[PET-MAD-S 1.6 (machine-learned potential)] CaPb2SnTe3S in Pm: unit-cell volume = 258.5 Å³, number of atoms in the cell = 8
[r2SCAN+rVV10] RbTiI3 in P63/mmc: unit cell volume (Z = 2) = 377.4 Å³
[DFT-r2SCAN] P4PbSiZn2 in I-4, #82: unit-cell volume = 340.3 Å³, number of formula units Z = 2, volume per atom = 21.27 Å³
[DFT-PBEsol] CoIn2Yb in Cmcm, #63: cell volume V (Z = 4) = 319.2 Å³, volume per atom = 19.95 Å³